compound	symmetry	functional	result
Ti-Co-Ni compound Ti2CoNi	P4/mmm, no. 123	r2SCAN	unit cell volume 53.44 Å³; number of atoms in the cell 4; volume per atom 13.36 Å³
CeTeF	P4/nmm, no. 129	SevenNet-0 (machine-learned potential)	unit cell volume 139.5 Å³; number of formula units Z 2
rubidium perrhenate (RbReO4)	I41/a, no. 88	optB86b-vdW	unit cell volume (24 atoms) 447.8 Å³
FeRuRhGe (iron ruthenium rhodium germanide)	F-43m, no. 216	HISS	unit cell volume 211.3 Å³; number of atoms in the cell 16